## C3NH5Br, sheet
PBEsol+D3 results
electron affinity (EA): 3.14 eV

## BaF22Sb2Xe5 (010) (Fmmm), terminated by F over 4 F, from the bulk band edges
HSE06 results
surface electron affinity (EA): 5.89 eV

## F6Ge2Sr (201) (C2/m), terminated by F over GeF2, from the bulk band edges
r2SCAN+rVV10 results
surface electron affinity (EA): 2.38 eV

## As2Ca2Ra (10-11) (P-3m1), 11.2-Å-thick slab
r²SCAN results
surface electron affinity (EA): 1.55 eV